DFT results

Task: estimate the PBEsol+DMFT result for MnBi$_2$ (space group Pnnm, no. 58) (lattice fixed to that of MnSb$_2$).
Answer: maximum dynamically screened moment of a d shell in the paramagnetic state 1.744 Bohr magnetons, largest equal-time local magnetic moment of any d shell 2.466 Bohr magnetons and effective mass enhancement 3.663

Task: estimate the PBEsol+DMFT result for Ru$_3$AlNi$_2$ (space group P3m1, no. 156).
Answer: maximum dynamically screened moment of a d shell in the paramagnetic state 0.179 Bohr magnetons, largest equal-time local magnetic moment of any d shell 1.579 Bohr magnetons and effective mass enhancement 1.432

Task: estimate the PBEsol+DMFT result for the (010) surface of V3B4 (space group Immm) (6.0 Å film).
Answer: maximum dynamically screened moment of a d shell in the paramagnetic state 0.893 Bohr magnetons, largest equal-time local magnetic moment of any d shell 2.076 Bohr magnetons and effective mass enhancement 1.601

Task: estimate the PBEsol+DMFT result for Co$_4$RuNiAl$_2$ (space group Cmmm, no. 65).
Answer: maximum dynamically screened moment of a d shell in the paramagnetic state 0.440 Bohr magnetons, largest equal-time local magnetic moment of any d shell 1.499 Bohr magnetons and effective mass enhancement 1.727